Calculated properties

trigonal GaSiO₃(11-20) slab [P-31m], 9.4 Å film by DFT-PBEsol -> surface ionisation energy 7.42 eV
tetragonal VLaO₄(001) slab [I4₁/a], 14.8 Å film by HISS -> surface ionisation energy 8.49 eV
monoclinic HfGeBr₄Cl₂(010) slab [Cm] by DFT (r2SCAN) -> surface ionisation energy 7.16 eV
orthorhombic Al₄InS₇(100) slab [Pmn2₁], terminated by AlS₂ over AlS, from the bulk band edges by hybrid DFT (HSE06) -> surface ionisation energy 6.49 eV
orthorhombic V₂Pt₃S₈(010) slab [Pbam], terminated by S over Pt and S, from the bulk band edges by hybrid DFT (HSE06) -> surface ionisation energy 5.77 eV
Mg2HgZn2Se5 [I-4m2], (100) surface, 6.2 Å film by PBEsol+D3 -> surface ionisation energy 5.36 eV
GaInYN₃, slab cut parallel to the (100) plane, about 11 Å thick (on the ordered crystal's own axes) by HISS -> ionisation energy 6.79 eV
monoclinic AgAlS₂O₈(001) slab [C2/m], terminated by a half layer of Ag over O, from the bulk band edges by hybrid DFT (HSE06) -> surface ionisation energy 6.83 eV